First-principles data

| compound | symmetry | case | method | remark | result |
|---|---|---|---|---|---|
| ordered zincblende InGaAs₂ | - | interstitial C (Cᵢ) diffusion, neutral charge state, unpaired electrons: 2 | r2SCAN meta-GGA | The search reached its limit of time before it had tried every likely hop, so a lower path is likelier than usual; In r2SCAN, with 0 unpaired electrons, a form that isn't compact lies up to 0.2 eV below the one that the barrier counts from; In r2SCAN, at the highest saddle, a mostly filled level lies 0.22 eV above the host's conduction edge, so with that method's gap the defect may not hold this charge there; In HSE06 the form with 0 unpaired electrons is 0.08 eV lower, and its own barrier is 0.68 eV | migration barrier (within the (0 0 1) plane) 0.67 eV |
| hafnium zirconate (HfZrO₄) | #88 | electrons | r²SCAN with spin–orbit coupling | - | Seebeck coefficient at 900 K (doping 1e+18 per cm³) -746 μV/K; Seebeck coefficient at 900 K (doping 1e+19 per cm³) -548 μV/K; Seebeck coefficient at 900 K (doping 1e+20 per cm³) -356 μV/K; Seebeck coefficient at 900 K (doping 1e+21 per cm³) -192 μV/K |
| C₆H₁₀N₂O₄ | #72 | 4.5 GPa | HSE06+D3(BJ) | - | calculated smallest direct gap 2.381 eV |
| TiCo4Ge6 | I-42m | - | r2SCAN meta-GGA | - | electrons per atom (filled shells, Ge 4p) 2.8; band centre from the Fermi level (filled shells, Ge 4p) -4.24 eV |
| Nd₄AsTe₃ | #12 | - | r²SCAN+rVV10 | - | bulk modulus 65 GPa |
| Ni₂Pt | #63 | - | r2SCAN meta-GGA | - | elastic constant (C11) 296 GPa; elastic constant (C12) 186 GPa; elastic constant (C13) 190 GPa; elastic constant (C22) 321 GPa; elastic constant (C23) 184 GPa; elastic constant (C33) 326 GPa |
| CaCrP₂O₇ | #2 | - | r²SCAN+U | - | shear modulus 36.6 GPa; Young's modulus 92.8 GPa; Poisson ratio 0.27; density 3.37 g/cm³; hydrostatic bulk modulus 59.5 GPa; universal anisotropy index 2.5 |
| Tm₆Cu₁₆Al₇ | #225 | - | r2SCAN meta-GGA | - | states at the Fermi level 0.45 per eV per atom |
| SrH2 | P63/mmc | electrons | r²SCAN with spin–orbit coupling | - | highest power factor over relaxation time (300 K) 11 ×10¹⁰ W/(m K² s); highest power factor over relaxation time (600 K) 31 ×10¹⁰ W/(m K² s); highest power factor over relaxation time (900 K) 55 ×10¹⁰ W/(m K² s) |
| HfZrTi2Nb4Ge4 | Amm2 | - | r2SCAN meta-GGA | - | lattice constant a 5.389 Å; lattice constant b 5.400 Å; lattice constant c 14.62 Å; density 8.024 g/cm³; mean distance to the nearest neighbour 2.700 Å; shortest distance from Ge to its first shell of neighbours 2.686 Å |
| C₃H₁₈ClLaNO₁₃P₃ | #9 | - | r²SCAN+rVV10 | - | formation energy -1.29 eV per atom |
| Sr₂TiO₃F₂ | #129 | electrons | HSE06 with spin–orbit coupling | - | Seebeck coefficient at 300 K (doping 1e+18 per cm³) -549 μV/K; Seebeck coefficient at 300 K (doping 1e+19 per cm³) -351 μV/K; Seebeck coefficient at 300 K (doping 1e+20 per cm³) -154 μV/K; Seebeck coefficient at 300 K (doping 1e+21 per cm³) -22 μV/K |
| HfZr₂Rh₃(101̄0) surface | #164 | - | r2SCAN meta-GGA | - | work function 3.59 eV |
| vacancy-ordered double perovskite cesium hexaiodotellurate | - | I self-interstitial, equilibrated with the crystal's decomposition phases | r²SCAN+rVV10 with HSE06 band edges | - | formation energy with Fermi level in mid gap 1.47 eV |
| HfNbCS | #187 | - | r2SCAN meta-GGA | - | volume 14.3 Å³ per atom |
| CaIn₂P₂ | #166 | - | PET-OMAD-S (machine-learned potential) | - | bulk modulus 56 GPa |
| ScB₃N₄ | #6 | - | DFT (PBEsol) | without LO-TO splitting | highest zone-center phonon frequency 1200 cm⁻¹ |
| BaMg₁₁Al | #12 | - | r2SCAN meta-GGA | - | bulk modulus 37 GPa |
| SrMgZn5 | I-4m2 | on the lattice of SrMgAu5 | DFT (PBEsol) | - | density of states within about 0.2 eV of the Fermi level 0.331 states/eV per atom |
| cubic gallium(III) arsenide | - | complex of substitutional S on the As site and substitutional B on the Ga site | r2SCAN meta-GGA | - | binding energy (positive if they attract) (B_Ga(0) + S_As(+1) → B_Ga–S_As(+1)) -0.33 eV |
| YCu₃As₂ | #164 | - | DFT (PBEsol) | - | volume 15.7 Å³ per atom |
| CePt2 | Fd-3m | - | r2SCAN meta-GGA | - | net magnetic moment 0.34 μB per atom |
| barium iron tantalate (Ba₂FeTaO₆) | #225 | (100)-oriented surface, terminated by FeTaO₄ over Ba₂O₂, from the bulk band edges | HSE06 hybrid DFT | - | surface electron affinity 3.95 eV |
| LaRh2AsP | P4/nmm | - | r2SCAN meta-GGA | - | band centre from the Fermi level (filled shells, As 4s) -11.75 eV; electrons per atom (filled shells, As 4p) 3.3; band centre from the Fermi level (filled shells, As 4p) -4.35 eV; electrons per atom (filled shells, P 3p) 3.5; band centre from the Fermi level (filled shells, P 3p) -4.49 eV |
| BaMgIrIn₂ | #123 | - | r2SCAN meta-GGA | - | plasma frequency 2.57 eV; rms Fermi velocity 3.99 ×10⁵ m/s; resistivity times mean free path 32.8 ×10⁻¹⁶ Ω m²; lowest plasma frequency 2.45 eV; highest plasma frequency 2.78 eV; resistivity times mean free path along best axis 29.3 ×10⁻¹⁶ Ω m² |
| La₆YIn₂ | #12 | - | r2SCAN meta-GGA | - | reflectance (450 nm) 66 %; reflectance (550 nm) 67 %; reflectance (633 nm) 67 %; reflectance (650 nm) 67 % |
| Cs₂HgPdCl₆ | #139 | electrons | HSE06 with spin–orbit coupling | - | Seebeck coefficient at 300 K (doping 1e+18 per cm³) -559 μV/K; Seebeck coefficient at 300 K (doping 1e+19 per cm³) -362 μV/K; Seebeck coefficient at 300 K (doping 1e+20 per cm³) -175 μV/K; Seebeck coefficient at 300 K (doping 1e+21 per cm³) -52 μV/K |
| AuSiF₆ | #2 | at T = 300 K | r²SCAN+rVV10 | - | median speed (heat carriers along the worst direction) 1.8 km/s |
| Y₅Mg₄Zr | #123 | - | r2SCAN meta-GGA | - | net magnetic moment 0.07 μB per atom |
| ZnSe0.5Te0.5/Zn0.5Cd0.5Se on InP(001) | - | - | HSE06 with spin–orbit coupling | - | electron barrier from the first layer into the second -0.734 eV; hole barrier from the first layer into the second 0.547 eV; calculated first layer's gap 1.94 eV; calculated second layer's gap 1.75 eV |
| Ti₆SnBi | #200 | - | r2SCAN meta-GGA | - | mean Bader charge (Ti) 0.57 e; mean Bader charge (Sn) -1.77 e; mean Bader charge (Bi) -1.63 e |
| Tl₂AgNp₂Se₆ | #2 | - | r²SCAN+rVV10 | - | mean Bader basin volume (Tl) 30.9 Å³; mean Bader basin volume (Ag) 19.9 Å³; mean Bader basin volume (Np) 20.2 Å³; mean Bader basin volume (Se) 33.2 Å³ |